| compound | symmetry | functional | result |
|---|---|---|---|
| InB3NP3 | Pm, #6 | r²SCAN | unit cell volume (8 atoms) 107.3 Å³; volume per atom 13.41 Å³ |
| K4PaPu3Te8 | R-3m, #166 | r2SCAN+rVV10 | unit-cell volume (hexagonal axes, 48 atoms) 1762 Å³; volume per atom 36.71 Å³ |